Task: estimate the r²SCAN result for CaMn2AsN (Cmcm).
Answer: mean electron effective mass 1.00 electron masses

Task: estimate the r2SCAN+rVV10 result for orthorhombic cesium thioantimonate(V) (Cs3SbS4) (#62) (T = 300 K).
Answer: lattice thermal conductivity within one 100 nm grain (a) 0.26 W/(m K), lattice thermal conductivity within one 100 nm grain (b) 0.29 W/(m K) and lattice thermal conductivity within one 100 nm grain (c) 0.25 W/(m K)

Q: What does vdW-DF-cx give for monoclinic CoPtNi2Si4 (#6)?
A: The volume is 12.8 Å³ per atom.

Q: What does r²SCAN give for LaIr3AuB (P6/mmm)?
A: The volume is 16.5 Å³ per atom.

Task: estimate the r2SCAN+SOC result for monoclinic Ag2HgGeSSe3 (#8) ((001)-plane biaxial strain: +0.5%).
Answer: theoretical band gap 0.17 eV

Task: estimate the r²SCAN result for SrRh2Ga9 (P6/mmm).
Answer: nearest neighbours (Rh–Ga) 2.33 Å and nearest neighbours (Sr–Ga) 3.46 Å

Task: estimate the r2SCAN+rVV10 result for trigonal CsBiMgBr6 (#149).
Answer: shear modulus 4.9 GPa, Young's modulus 13.3 GPa, Poisson ratio 0.35, density 3.97 g/cm³, hydrostatic bulk modulus 13.3 GPa and universal anisotropy index 2.4

Task: estimate the r²SCAN result for rhombohedral Rb2Ba(CO3)2 (#166).
Answer: hole mass (in the ab plane) 2.6 m_e and hole mass (along c) 20 m_e

Task: estimate the r²SCAN result for monoclinic Cr5Mn (#12).
Answer: resistivity times mean free path along worst axis 25.9 ×10⁻¹⁶ Ω m²

Q: What does r²SCAN give for rhombohedral K2Sn(BO3)2 (#166)?
A: The density is 3.80 g/cm³, the energy above competing phases is 5 meV/atom and the cohesive energy is 5.43 eV/atom.

Q: What does r²SCAN give for the Ga–Ti complex (Ga_Al–Ti_Al) in α-aluminum(III) oxide?
A: The transition level above valence band (+1/0) is 3.63 eV, the transition level above valence band (0/-1) is 5.53 eV and the transition level above valence band (-1/-3) is 6.95 eV.

Q: What does r²SCAN give for tetragonal Ga2AlBSb4 (#121)?
A: The lowest optical phonon at the zone centre (negative if imaginary) is 72.00 cm⁻¹, the mean lattice thermal conductivity at 300 K is 34.95 W/(m K), the lattice thermal conductivity across the c axis at 300 K is 36.36 W/(m K), the lattice thermal conductivity along the c axis at 300 K is 32.13 W/(m K) and the mean lattice thermal conductivity at 300 K with a single isotope of each element is 35.74 W/(m K).

Task: estimate the r²SCAN result for monoclinic Ca3IrSn3 (#12).
Answer: formation energy -0.71 eV per atom

Task: estimate the r2SCAN+rVV10 result for Fm-3m Ag(111) grown on P6_3/mmc AlTi4N3(0001).
Answer: work of separation 3.65 J/m², shortest distance across 2.87 Å and contact potential -0.498 eV

Q: What does r2SCAN+rVV10 give for C2/c LuNbO4(010) grown on R-3m Bi2Se3(0001)?
A: The work of separation is 0.30 J/m², the shortest distance across is 3.09 Å and the interface dipole is 0.07 eV.

Task: estimate the r2SCAN+rVV10 result for triclinic C13H5Cl4N2S (#2).
Answer: elastic constant (C11) 22.5 GPa, elastic constant (C12) 1.3 GPa, elastic constant (C13) 2.9 GPa, elastic constant (C22) 29.9 GPa, elastic constant (C23) 8.0 GPa and elastic constant (C33) 51.6 GPa